With DFT-r2SCAN, we obtain for Hf3SiO8 (space group I-42m) a unit cell volume (24 atoms) of 253.4 Å³. With SOGGA, we obtain for Co3PtSi8 (space group Pm-3m) a unit cell volume (12 atoms) of 157.9 Å³. Calculations on GaAl6Sb7 (space group No. 119) with PET-OMat-S (machine-learned potential) yield a unit cell volume (Z = 2) of 845.5 Å³. Calculations on Sc6Be7Si5 (space group P-62m) with DFT-PBE yield a unit cell volume (Z = 1) of 261.7 Å³. With DFT-r2SCAN, we obtain for TaNiSi (space group No. 189) a unit cell volume (9 atoms) of 120.0 Å³ and a volume per atom of 13.33 Å³. With DFT-PBEsol, we obtain for TiWO5 (space group No. 31) a unit cell volume (Z = 2) of 182.9 Å³ and a volume per atom of 13.07 Å³. Calculations on Rb3CrN3 (space group No. 12) with DFT-r2SCAN yield a unit cell volume (28 atoms) of 574.3 Å³. With SevenNet-l3i5 (machine-learned potential), we obtain for Ti2CN (space group No. 166) a unit cell volume (hexagonal axes) of 118.6 Å³, a number of atoms in the cell of 12 and a volume per atom of 9.884 Å³. Calculations on AgTi4S8 (space group No. 166) with DFT-r2SCAN yield a unit cell volume (hexagonal axes) of 803.8 Å³ and a number of atoms in the cell of 39. With DFT-r2SCAN, we obtain for ZnAlBO4 (space group No. 82) a unit cell volume of 141.5 Å³, a number of atoms in the cell of 14 and a volume per atom of 10.11 Å³. With r²SCAN+U, we obtain for Mn3GeO4 (space group No. 31) a unit cell volume (Z = 2) of 221.1 Å³. Calculations on Hf3Si (space group I4/mmm) with DFT-r2SCAN yield a unit cell volume of 155.9 Å³, a number of formula units Z of 2 and a volume per atom of 19.48 Å³. Calculations on TaNbAs2 (space group No. 44) with DFT (LDA) yield a unit cell volume of 134.0 Å³ and a number of formula units Z of 2. With DFT-PBEsol, we obtain for orthorhombic perovskite SrTcO3 (space group No. 62) a unit cell volume of 241.2 Å³ and a number of atoms in the cell of 20. Calculations on TiNi5 (space group Cmmm) with PET-OMat-S (machine-learned potential) yield a unit cell volume (12 atoms) of 136.6 Å³. With DFT-PBEsol, we obtain for IrSn2 (space group No. 136) a unit cell volume of 146.7 Å³ and a number of formula units Z of 2. With DFT-r2SCAN, we obtain for Ta3Nb3W (space group No. 8) a unit cell volume (14 atoms) of 247.8 Å³. Calculations on ZrPd5As (space group No. 123) with r²SCAN+rVV10 yield a unit cell volume of 113.6 Å³, a number of formula units Z of 1 and a volume per atom of 16.23 Å³. With PET-MAD-S 1.6 (machine-learned potential), we obtain for potassium tetrafluorogallate (KGaF4) (space group No. 119) a unit cell volume (12 atoms) of 188.4 Å³. Calculations on zinc telluride (ZnTe) (space group No. 194) with PET-OMat-S (machine-learned potential) yield a unit cell volume of 96.81 Å³ and a number of formula units Z of 2. Calculations on Si2BP (space group No. 122) with DFT-r2SCAN yield a unit cell volume (16 atoms) of 242.9 Å³ and a volume per atom of 15.18 Å³. With DFT-HSE06, we obtain for SmMoN3 (space group No. 161) a unit cell volume (hexagonal axes, 30 atoms) of 373.2 Å³. Calculations on LaRuSbO6 (space group No. 149) with DFT-r2SCAN yield a unit cell volume of 124.8 Å³, a number of formula units Z of 1 and a volume per atom of 13.86 Å³. Calculations on Ta2W3Nb (space group Cmm2) with optB88-vdW yield a unit cell volume of 204.5 Å³ and a number of formula units Z of 2. Calculations on La2AgAuIn2Ga4 (space group No. 5) with PET-OMat-S (machine-learned potential) yield a unit cell volume of 454.9 Å³ and a number of atoms in the cell of 20. With PBEsol0, we obtain for In8P3As4Sb (space group No. 6) a unit cell volume of 436.1 Å³ and a number of formula units Z of 1. Calculations on ZrSc3Fe2Pd2 (space group No. 107) with DFT-r2SCAN yield a unit cell volume (Z = 2) of 264.3 Å³. Calculations on LiGa3 (space group No. 139) with DFT-PBE yield a unit cell volume (16 atoms) of 271.0 Å³. Calculations on scandium digermanate (Sc2Ge2O7) (space group No. 14) with DFT-r2SCAN yield a unit cell volume of 272.7 Å³, a number of formula units Z of 2 and a volume per atom of 12.40 Å³. Calculations on HfZrTiTe3S3 (space group No. 1) with r²SCAN+D3(BJ) yield a unit cell volume (Z = 1) of 235.9 Å³. Calculations on Cu8HgBe15Ga8Te32 (space group P-4) with HSEsol yield a unit cell volume (64 atoms) of 1572 Å³. Calculations on Ba3Be3As2PH3 (space group No. 146) with DFT-PBEsol yield a unit cell volume (hexagonal axes) of 632.0 Å³, a number of formula units Z of 3 and a volume per atom of 17.56 Å³.